Simulation summary

matlockite-type BiOBr / HSE06+D3 / volume of the conventional unit cell (Z = 2): 119.8 Å³
Rh2ZnGa (Fm-3m) / DFT-r2SCAN / cell volume V (16 atoms): 213.3 Å³
CaRuCu2 (R3m) / SOGGA / conventional cell volume (hexagonal axes): 219.6 Å³ / number of formula units Z: 3
Pb3SnSe4 (Pmm2) / DFT-PBEsol / unit-cell volume: 223.1 Å³ / number of formula units Z: 1